Calculated properties

Q: What does hybrid DFT (HSE06) give for a neutral Al vacancy (12-fold site) in FeAl2 (Fd-3m) (24-atom cell, Al-rich) (remark: doubtful: it includes the strain energy of another functional's geometry)?
A: The energy of formation is 2.91 eV.